Crystal  Space group  Theory  Plasma frequency [eV]  Rms Fermi velocity [×10⁵ m/s]  Resistivity times mean free path [×10⁻¹⁶ Ω m²]  Lowest plasma frequency [eV]  Highest plasma frequency [eV]  Resistivity times mean free path along best axis [×10⁻¹⁶ Ω m²]
orthorhombic Al3PdLa  Pnma  r2SCAN meta-GGA  3.41  4.92  21.8  2.24  4.82  10.8